In$_3$La$_3$Pd$_2$Rh [No. 189] by r2SCAN → In quadrupolar coupling constant C$_Q$ (absolute value) 62.0 MHz, In NQR frequency ν$_{NQR}$ (highest line) 9.71 MHz
CrKMgSe$_3$ [No. 11] by r2SCAN+rVV10 → Mg quadrupolar coupling constant C$_Q$ (absolute value) 4.96 MHz, Mg NQR frequency ν$_{NQR}$ (highest line) 1.37 MHz, principal EFG component V$_{zz}$ at the Cr site 2.47 ×10²¹ V/m², η$_Q$(Cr) 0.24, Cr quadrupolar coupling constant C$_Q$ (absolute value) 8.96 MHz, Cr NQR frequency ν$_{NQR}$ (highest line) 4.52 MHz
CsMnNpS3 [P21/m] by r2SCAN+rVV10 → Mn quadrupolar coupling constant C$_Q$ (absolute value) 26.2 MHz, Mn NQR frequency ν$_{NQR}$ (highest line) 7.17 MHz
BaBr$_8$Li$_2$Th [No. 10] by r2SCAN+rVV10 → Ba quadrupolar coupling constant C$_Q$ (absolute value) 48.7 MHz, Ba NQR frequency ν$_{NQR}$ (highest line) 27.3 MHz, principal EFG component V$_{zz}$ at the Th site -23.9 ×10²¹ V/m², η$_Q$(Th) 0.42, Th quadrupolar coupling constant C$_Q$ (absolute value) 1794 MHz, Th NQR frequency ν$_{NQR}$ (highest line) 521 MHz